rock-salt MgS in Fm-3m / DFT-r2SCAN / unit cell volume: 140.9 Å³ / number of formula units Z: 4 / volume per atom: 17.61 Å³
BaSrRhSn in R3m / DFT-PBEsol / unit cell volume (hexagonal axes): 457.2 Å³ / number of formula units Z: 3
Sc3TiZn4 in P4/mmm / MACE-MPA-0 (machine-learned potential) / unit cell volume (8 atoms): 141.9 Å³ / volume per atom: 17.74 Å³
L12 NbRu3 / DFT-HSE06 / conventional cell volume: 56.99 Å³ / number of formula units Z: 1 / volume per atom: 14.25 Å³
CaZn2O3 in Cmc2_1 / DFT-r2SCAN / conventional cell volume (Z = 4): 320.4 Å³
Ho2GaSi in P2_1/m / DFT-PBEsol / unit cell volume: 173.0 Å³ / number of formula units Z: 2
Pr2Mn3Cu9P7 in P-6 / DFT-r2SCAN / volume of the unit cell (Z = 1): 307.0 Å³
Ba2Pd4BiAs3 in I4mm / DFT-r2SCAN / volume of the conventional unit cell: 476.1 Å³ / number of atoms in the cell: 20 / volume per atom: 23.80 Å³
Bi3SbIn4O12 in Pm / DFT-r2SCAN / unit cell volume (20 atoms): 273.5 Å³ / volume per atom: 13.68 Å³
M'-YTaO4 in P2/c / DFT-PBEsol / volume of the unit cell: 144.7 Å³ / number of atoms in the cell: 12 / volume per atom: 12.06 Å³
C15 LaRu2 / DFT-PBEsol / volume of the conventional unit cell (24 atoms): 439.2 Å³
ZnHg5S2Te4 in P3m1 / PET-OMat-S (machine-learned potential) / cell volume V: 387.4 Å³ / number of formula units Z: 1
IrCuS4 in Cmmm / DFT (LDA) / volume of the unit cell (Z = 2): 202.6 Å³ / volume per atom: 16.88 Å³
RuTaO4 in I4_1md / DFT-r2SCAN / unit cell volume (24 atoms): 269.0 Å³
Si4GeSn3 in Cmm2 / DFT-r2SCAN / unit cell volume: 408.4 Å³ / number of formula units Z: 2 / volume per atom: 25.52 Å³
1T-TiSe2 in P-3m1 / r²SCAN+rVV10 / cell volume V: 66.15 Å³ / number of formula units Z: 1
BaPtCu in P-6m2 / DFT-r2SCAN / cell volume V: 74.04 Å³ / number of atoms in the cell: 3
B8 BeSe / r²SCAN+D3(BJ) / cell volume V (4 atoms): 58.15 Å³
AlN in Fm-3m / DFT-r2SCAN / unit-cell volume (8 atoms): 66.23 Å³ / volume per atom: 8.278 Å³
hexagonal diamond Sn in P6_3/mmc / DFT-PBE / cell volume (4 atoms): 149.2 Å³ / volume per atom: 37.29 Å³
CdNiCl4 in C2/m / r²SCAN+U+rVV10 / cell volume: 266.8 Å³ / number of atoms in the cell: 12
MgCdZn4Te6 in Pmm2 / DFT-PBEsol / volume of the conventional unit cell: 357.3 Å³ / number of formula units Z: 1
PtRh in I4_1/amd / DFT-PBEsol / unit cell volume: 114.1 Å³ / number of atoms in the cell: 8
Ba8Sr3 in C2/m / DFT-r2SCAN / volume of the unit cell: 1419 Å³ / number of atoms in the cell: 22